Simulation summary

1. Pb5S4Te (space group P3m1): MACE-MPA-0 (machine-learned potential) cell volume V (20 atoms) 725.7 Å³, volume per atom 36.28 Å³
2. RbNa2CeF6 (space group R3): r2SCAN+U cell volume V (hexagonal axes, Z = 3) 498.9 Å³
3. BaPbTiSnO₆ (space group F4̄3m): PBE cell volume V (40 atoms) 540.0 Å³
4. MgZn3S4 (space group Amm2): SevenNet-0 (machine-learned potential) cell volume V (16 atoms) 335.1 Å³, volume per atom 20.94 Å³
5. Ti₃Sn₂C₂ (space group R3̄m): r2SCAN cell volume V (hexagonal axes) 311.2 Å³, number of atoms in the cell 21
6. YRu2SiP (space group I4mm): TM cell volume V 157.8 Å³, number of formula units Z 2, volume per atom 15.78 Å³
7. zinc monoselenide (space group P4/nmm): r2SCAN+D3(BJ) cell volume V (Z = 2) 88.16 Å³, volume per atom 22.04 Å³
8. NaYVO₄ (space group P4̄2₁m): r2SCAN+U cell volume V 338.5 Å³, number of atoms in the cell 28
9. K2MnV2O7 (space group C2/m): r2SCAN+U cell volume V 378.0 Å³, number of formula units Z 2
10. Sn3Si (space group P-4m2): GFN1-xTB (tight binding) cell volume V 122.6 Å³, number of atoms in the cell 4
11. Al3PBi2 (space group P3m1): PBEsol cell volume V (12 atoms) 332.7 Å³
12. Cs₂Ag₃Br₅ (space group C2/m): r2SCAN+rVV10 cell volume V (Z = 2) 632.2 Å³
13. NaCa₂Se (space group P4/nmm): r2SCAN cell volume V 536.0 Å³, number of formula units Z 4, volume per atom 33.50 Å³
14. HfNF (space group P4/nmm): vdW-DF-cx cell volume V 78.42 Å³, number of atoms in the cell 6
15. InGaP2 (space group P3m1): r2SCAN cell volume V (4 atoms) 91.87 Å³
16. PdAu₆AgIn₂ (space group P3m1): MACE-MPA-0 (machine-learned potential) cell volume V 209.4 Å³, number of formula units Z 1
17. RePt₃ (space group I4/mmm): LDA cell volume V 115.7 Å³, number of atoms in the cell 8
18. Sc2NiAl (space group Pmm2): HISS cell volume V (4 atoms) 71.36 Å³
19. Na₄SeO₅ (space group P1̄): MACE-MPA-0 (machine-learned potential) cell volume V (20 atoms) 263.6 Å³, volume per atom 13.18 Å³
20. MgIrSb (space group F4̄3m): HISS cell volume V (12 atoms) 236.2 Å³
21. MgMnO2 (space group P21/m): PBEsol cell volume V (Z = 4) 159.0 Å³, volume per atom 9.935 Å³
22. ordered CsPbI₀.₅Br₂.₅ (space group I4/mmm): r2SCAN cell volume V 866.6 Å³, number of atoms in the cell 20
23. Ag₄PtCu₃ (space group C2/m): EAM (force field) cell volume V (Z = 2) 238.7 Å³
24. yttrium nickel borocarbide (space group I4/mmm): PBE cell volume V 130.7 Å³, number of atoms in the cell 12
25. Ta₂NbWRu₂ (space group Cmmm): HSE12s cell volume V (12 atoms) 190.6 Å³
26. cubic zirconium(IV) carbide: PBEsol+SOC cell volume V 101.9 Å³, number of atoms in the cell 8
27. wurtzite zinc monoxide (space group P6₃mc): PBE cell volume V (Z = 2) 49.64 Å³
28. K₂AgP (space group Cmcm): PBE cell volume V (Z = 4) 464.5 Å³
29. SnSi₂O₅ (space group P2₁/c): r2SCAN+rVV10 cell volume V 488.0 Å³, number of formula units Z 4
30. Nb₂Ru₅Al (space group Pmmm): PBEsol cell volume V 115.4 Å³, number of formula units Z 1, volume per atom 14.42 Å³
31. BeGa₂GeP₄ (space group I4̄2m): r2SCAN+rVV10 cell volume V (16 atoms) 299.4 Å³
32. Zr16InC8Te7 (space group P-6m2): r2SCAN cell volume V (32 atoms) 583.4 Å³